DFT results

Calculations on La4S2TeSeH4 in No. 12 with PET-OMAD-S (machine-learned potential) yield a cell volume V (Z = 2) of 455.3 Å³.
Calculations on TiSi3C4 in No. 156 with GGA-PBEsol yield a cell volume V of 87.52 Å³, a number of formula units Z of 1 and a volume per atom of 10.94 Å³.
Calculations on Ga2ScInO6 in R3 with r²SCAN yield a conventional cell volume (hexagonal axes, 30 atoms) of 326.5 Å³.
Calculations on C12OBr10 in No. 2 with r²SCAN+rVV10 yield a unit cell volume (Z = 2) of 925.5 Å³.
With LDA, we obtain for Sc5SbSe5 in No. 12 a volume of the conventional unit cell of 470.7 Å³ and a number of atoms in the cell of 22.
Calculations on ε-Ti2N in P42/mnm with GGA-PBEsol yield a cell volume V of 72.18 Å³, a number of atoms in the cell of 6 and a volume per atom of 12.03 Å³.
Calculations on Ca3NbN3 in No. 63 with GGA-PBEsol yield a unit cell volume (Z = 4) of 467.8 Å³.
Calculations on MgBeCd4Se6 in No. 156 with r²SCAN yield a unit-cell volume of 318.6 Å³, a number of atoms in the cell of 12 and a volume per atom of 26.55 Å³.
Calculations on AgNb2Te4 in No. 12 with r²SCAN+rVV10 yield a volume of the conventional unit cell (14 atoms) of 351.3 Å³.
With r²SCAN, we obtain for Cd2B2O5 in No. 7 a unit cell volume (18 atoms) of 204.3 Å³.
With r²SCAN+rVV10, we obtain for CsHg3Cl5 in No. 107 a unit-cell volume (Z = 2) of 517.7 Å³ and a volume per atom of 28.76 Å³.
Calculations on PbZrO3 in P21/c with r²SCAN+rVV10 yield a unit-cell volume (Z = 4) of 295.6 Å³.
Calculations on Ni7Hg in No. 225 with GGA-PBEsol yield a conventional cell volume (Z = 4) of 368.4 Å³.
Calculations on ZrAu5Sb in No. 123 with GGA-PBEsol yield a volume of the conventional unit cell of 139.4 Å³, a number of formula units Z of 1 and a volume per atom of 19.92 Å³.
Calculations on RbTmO2 in No. 166 with r²SCAN yield a cell volume V (hexagonal axes, Z = 3) of 196.6 Å³ and a volume per atom of 16.38 Å³.
Calculations on InSb in No. 53 with GGA-PBEsol yield a cell volume V of 436.5 Å³ and a number of atoms in the cell of 16.
With r²SCAN, we obtain for ScHfAu6 in No. 25 a unit cell volume of 143.6 Å³ and a number of atoms in the cell of 8.
With LDA, we obtain for VMo2P3 in No. 155 a volume of the unit cell (hexagonal axes) of 243.4 Å³ and a number of formula units Z of 3.
Calculations on Mg4SnGeO8 in No. 216 with PBEsol+D3(BJ) yield a cell volume V of 590.9 Å³, a number of formula units Z of 4 and a volume per atom of 10.55 Å³.
Calculations on GaAl2Sb3 in No. 156 with GGA-PBEsol yield a cell volume V of 174.5 Å³ and a number of atoms in the cell of 6.
With GGA-PBEsol, we obtain for Ca4AgCuN2 in No. 38 a volume of the unit cell of 305.4 Å³, a number of atoms in the cell of 16 and a volume per atom of 19.09 Å³.
With CHGNet 0.3.0 (machine-learned potential), we obtain for ordered Ga0.5Al0.5N in No. 129 (remark: doubtful: it relaxed to a cell whose proportions differ from the given one's by over 8%) a volume of the conventional unit cell (8 atoms) of 75.67 Å³ and a volume per atom of 9.459 Å³.
Calculations on CuSnP in P-3m1 with r²SCAN+rVV10 yield a unit cell volume (72 atoms) of 1338 Å³ and a volume per atom of 18.59 Å³.
With MACE-MPA-0 (machine-learned potential), we obtain for AgCoO2 in P63mc a cell volume V of 87.88 Å³ and a number of atoms in the cell of 8.